Calculated properties

Crystal	Space group	Functional	Magnetic moment [μB/atom]
Co3Ir	Cmmm, no. 65	DFT (r2SCAN)	1.7